Computed values

formula, space group, theory, result
Ac2MgTiO6, R-3, DFT-r2SCAN, unit cell volume (hexagonal axes) 380.7 Å³; number of atoms in the cell 30
AgBa2Zn3, R-3m, rev-vdW-DF2, "unit cell volume (hexagonal axes, Z = 3) 467.3 Å³"
Fe3IrPd2Rh2, Fmmm, MACE-MPA-0 (machine-learned potential), unit cell volume (Z = 4) 450.1 Å³
LaYPtGe, Amm2, DFT-r2SCAN, unit cell volume 197.6 Å³; number of formula units Z 2
Pb3S2Te3Zn2, Imm2, BEEF-vdW, unit cell volume 715.5 Å³; number of formula units Z 2
Br6PtSe2, P-1, r2SCAN+rVV10, unit cell volume 270.5 Å³; number of formula units Z 1
BaNi2Pd3, P6/mmm, DFT-HSE06, unit cell volume 106.1 Å³; number of formula units Z 1; volume per atom 17.68 Å³
AsBa2Br2Cs, Amm2, PET-OMat-S (machine-learned potential), unit cell volume 511.3 Å³; number of formula units Z 2